Computed values

Q: What does r2SCAN give for Ti$_{5}$In$_{4}$Ga in No. 123?
A: The distance to the convex hull is 15 meV/atom, the atomization energy per atom is 3.90 eV per atom, the total density of states (TDOS) at E$_{F}$ is 0.52 per eV per atom, the Sommerfeld parameter γ from the bare DOS at E$_{F}$ is 12.2 mJ/(mol K²) and the calculated density is 6.93 g/cm3.

Q: What does PET-MAD, harmonic, at constant volume, on a structure that the potential relaxed and DFT didn't give for Y$_{6}$O$_{8}$(O$_{2}$) in No. 12?
A: The MLIP harmonic C$_{V}$(298 K) is 320 J/(mol K).

Q: What does PBEsol+DMFT give for CoIr$_{5}$Ni$_{3}$ in No. 157?
A: The Sommerfeld coefficient γ is 41.022 mJ/(mol K²).

Q: What does PBEsol+DMFT give for Ni3Ag5Au4In4 in P-43m?
A: The Sommerfeld coefficient γ is 18.70 mJ/(mol K²).

Task: estimate the PBEsol+DMFT result for ScNbP in Pnma.
Answer: Sommerfeld coefficient γ 3.495 mJ/(mol K²)

Q: What does r²SCAN+rVV10 give for La$_{4}$InBiN in No. 63?
A: The distance to the convex hull is 99 meV/atom, the atomization energy per atom is 4.88 eV per atom, the total density of states (TDOS) at E$_{F}$ is 0.73 per eV per atom, the Sommerfeld parameter γ from the bare DOS at E$_{F}$ is 12.04 mJ/(mol K²), the calculated density is 6.97 g/cm3 and the energy of formation including the spin-orbit interaction is -1.029 eV per atom.

Task: estimate the PET-OMAD-S (machine-learned potential) result for TiNiAl2 in Cmcm.
Answer: lowest zone-centre optic mode frequency (negative when imaginary) 143.4 1/cm, isotropically averaged linear thermal expansion coefficient (TEC) at 300 K 10.51 ×10⁻⁶ K⁻¹, Grüneisen parameter at 300 K 1.573, constant-pressure heat capacity (Cp) at 300 K 89.28 J/(mol K) and S(298.15 K) 96.36 J/(mol K)

Q: What does r2SCAN give for Zr2S in P-3m1?
A: The distance to the convex hull is 6 meV/atom, the atomization energy per atom is 6.02 eV per atom, the total density of states (TDOS) at E$_{F}$ is 0.33 per eV per atom, the Sommerfeld parameter γ from the bare DOS at E$_{F}$ is 2.31 mJ/(mol K²) and the calculated density is 5.84 g/cm3.

Q: What does r2SCAN give for Y$_{4}$ScSe$_{4}$ in No. 87?
A: The distance to the convex hull is 78 meV/atom, the atomization energy per atom is 5.11 eV per atom, the total density of states (TDOS) at E$_{F}$ is 0.57 per eV per atom, the Sommerfeld parameter γ from the bare DOS at E$_{F}$ is 12.15 mJ/(mol K²) and the calculated density is 5.34 g/cm3.

Q: What does PBEsol+DMFT give for Ti$_{2}$CrCoPt$_{2}$Al$_{2}$ in No. 99?
A: The Sommerfeld coefficient γ is 17.032 mJ/(mol K²).

Q: What does r2SCAN give for Sc$_{2}$OsRh in No. 225?
A: The distance to the convex hull is 22 meV/atom, the atomization energy per atom is 6.15 eV per atom, the total density of states (TDOS) at E$_{F}$ is 0.48 per eV per atom, the Sommerfeld parameter γ from the bare DOS at E$_{F}$ is 4.48 mJ/(mol K²), the calculated density is 9.67 g/cm3 and the energy of formation including the spin-orbit interaction is -0.728 eV per atom.

Task: estimate the r2SCAN result for Pd5Pt2In2 in C2/m.
Answer: distance to the convex hull 74 meV/atom, atomization energy per atom 4.44 eV per atom, total density of states (TDOS) at E$_{F}$ 0.47 per eV per atom, Sommerfeld parameter γ from the bare DOS at E$_{F}$ 10.08 mJ/(mol K²), calculated density 13.28 g/cm3 and energy of formation including the spin-orbit interaction -0.359 eV per atom

Task: estimate the r2SCAN result for GeSiS2Se2 in C2.
Answer: lowest zone-centre optic mode frequency (negative when imaginary) 65.15 1/cm, isotropically averaged linear thermal expansion coefficient (TEC) at 300 K 10.62 ×10⁻⁶ K⁻¹, Grüneisen parameter at 300 K 0.506, constant-pressure heat capacity (Cp) at 300 K 132.42 J/(mol K) and S(298.15 K) 181.86 J/(mol K)

Task: estimate the PBEsol+DMFT result for NbVP$_{8}$ in No. 5.
Answer: Sommerfeld coefficient γ 15.16 mJ/(mol K²)

Q: What does r2SCAN give for Mg$_{6}$AgAu$_{5}$ in No. 65?
A: The distance to the convex hull is 1 meV/atom, the atomization energy per atom is 3.07 eV per atom, the total density of states (TDOS) at E$_{F}$ is 0.26 per eV per atom, the Sommerfeld parameter γ from the bare DOS at E$_{F}$ is 7.4 mJ/(mol K²), the calculated density is 9.76 g/cm3 and the energy of formation including the spin-orbit interaction is -0.559 eV per atom.

Q: What does PBEsol+DMFT give for TaTiSi in No. 63?
A: The Sommerfeld coefficient γ is 7.302 mJ/(mol K²).

Q: What does r2SCAN give for Mg6ZnAl2 in P-62m?
A: The distance to the convex hull is 23 meV/atom, the atomization energy per atom is 2.12 eV per atom, the total density of states (TDOS) at E$_{F}$ is 0.45 per eV per atom, the Sommerfeld parameter γ from the bare DOS at E$_{F}$ is 9.54 mJ/(mol K²) and the calculated density is 2.46 g/cm3.

Q: What does PBEsol+DMFT give for an ultrathin sheet of TiF in No. 166 (thickness of 4 layers)?
A: The Sommerfeld coefficient γ is 1.686 mJ/(mol K²).

Task: estimate the PBEsol result for cubic antiperovskite La$_{3}$AlN.
Answer: isotropically averaged linear thermal expansion coefficient (TEC) at 300 K 7.319 ×10⁻⁶ K⁻¹, Grüneisen parameter at 300 K 1.014, constant-pressure heat capacity (Cp) at 300 K 120.30 J/(mol K) and S(298.15 K) 192.95 J/(mol K)

Task: estimate the r2SCAN result for amorphous Fe76Co13Ta11 (remark: a learned potential made the glass; some cells are partly ordered).
Answer: phonon entropy at 300 K 3.73 k_B per atom and zero-point energy 35.0 meV/atom

Q: What does r²SCAN+rVV10 give for Si(NH$_{3}$)$_{2}$F$_{4}$·2NH$_{3}$ in No. 64?
A: The constant-volume heat capacity at 50 K is 46 J/(mol K), the constant-volume heat capacity at 100 K is 105 J/(mol K), the constant-volume heat capacity at 200 K is 191 J/(mol K), the constant-volume heat capacity at 298 K is 242 J/(mol K), the constant-volume heat capacity at 600 K is 332 J/(mol K) and the constant-volume heat capacity at 1000 K is 399 J/(mol K).

Task: estimate the r2SCAN result for TaNb$_{2}$B$_{2}$ in No. 127.
Answer: distance to the convex hull 0.0 meV/atom, atomization energy per atom 7.37 eV per atom, total density of states (TDOS) at E$_{F}$ 0.26 per eV per atom, Sommerfeld parameter γ from the bare DOS at E$_{F}$ 3.05 mJ/(mol K²), calculated density 10.18 g/cm3 and energy of formation including the spin-orbit interaction -0.727 eV per atom

Q: What does r2SCAN give for Ga$_{5}$Bi in No. 65?
A: The distance to the convex hull is 195 meV/atom, the atomization energy per atom is 2.56 eV per atom, the total density of states (TDOS) at E$_{F}$ is 0.38 per eV per atom, the Sommerfeld parameter γ from the bare DOS at E$_{F}$ is 5.34 mJ/(mol K²), the calculated density is 7.34 g/cm3 and the energy of formation including the spin-orbit interaction is 0.196 eV per atom.

Q: What does r2SCAN give for Ni$_{3}$Cu$_{2}$Si$_{2}$ in No. 166?
A: The distance to the convex hull is 67 meV/atom, the atomization energy per atom is 4.74 eV per atom, the total density of states (TDOS) at E$_{F}$ is 0.34 per eV per atom, the Sommerfeld parameter γ from the bare DOS at E$_{F}$ is 5.67 mJ/(mol K²) and the calculated density is 7.48 g/cm3.

Q: What does r2SCAN give for V$_{2}$CoPd in No. 123?
A: The distance to the convex hull is 67 meV/atom, the atomization energy per atom is 4.69 eV per atom, the total density of states (TDOS) at E$_{F}$ is 0.83 per eV per atom, the Sommerfeld parameter γ from the bare DOS at E$_{F}$ is 7.88 mJ/(mol K²) and the calculated density is 8.57 g/cm3.

Q: What does r²SCAN+rVV10 give for a-B–N–H (64 at.% B, 29 at.% N and 7 at.% H, mass density 3.092 g cm⁻³) (remark: a learned potential made the glass; the glass is under strong stress)?
A: The phonon entropy at 300 K is 0.571 k_B per atom and the zero-point energy is 158 meV/atom.

Task: estimate the r2SCAN result for La$_{3}$Sc$_{2}$Sn$_{3}$ in No. 193.
Answer: distance to the convex hull 73 meV/atom, atomization energy per atom 4.46 eV per atom, total density of states (TDOS) at E$_{F}$ 0.57 per eV per atom, Sommerfeld parameter γ from the bare DOS at E$_{F}$ 10.72 mJ/(mol K²), calculated density 5.99 g/cm3 and energy of formation including the spin-orbit interaction -0.761 eV per atom

Task: estimate the r2SCAN result for Ni$_{3}$In$_{7}$ with 1 of 6 Ni atoms replaced by Fe and 4 of 14 In atoms by Pb (remark: it fails the test of stability).
Answer: relative formation volume -8.39 %, formation energy (E$_{form}$) -0.0297 eV/atom and energy relative to competing phases 0.11 eV/atom

Task: estimate the PBEsol+DMFT result for ScTiO in P4/nmm.
Answer: Sommerfeld coefficient γ 5.928 mJ/(mol K²)

Task: estimate the r²SCAN+rVV10 result for TlPbH$_{2}$Cl$_{8}$ in No. 2.
Answer: distance to the convex hull 83 meV/atom, atomization energy per atom 2.54 eV per atom, total density of states (TDOS) at E$_{F}$ 0.14 per eV per atom, Sommerfeld parameter γ from the bare DOS at E$_{F}$ 4.0 mJ/(mol K²), calculated density 3.76 g/cm3 and energy of formation including the spin-orbit interaction -0.794 eV per atom

Q: What does r2SCAN give for IrAgZn2 in P4/mmm?
A: The distance to the convex hull is 56 meV/atom, the atomization energy per atom is 3.40 eV per atom, the total density of states (TDOS) at E$_{F}$ is 0.25 per eV per atom, the Sommerfeld parameter γ from the bare DOS at E$_{F}$ is 2.40 mJ/(mol K²), the calculated density is 12.53 g/cm3 and the energy of formation including the spin-orbit interaction is -0.155 eV per atom.

Q: What does r2SCAN give for V$_{2}$FeRh in No. 51?
A: The distance to the convex hull is 124 meV/atom, the atomization energy per atom is 5.05 eV per atom, the total density of states (TDOS) at E$_{F}$ is 0.83 per eV per atom, the Sommerfeld parameter γ from the bare DOS at E$_{F}$ is 7.84 mJ/(mol K²) and the calculated density is 8.16 g/cm3.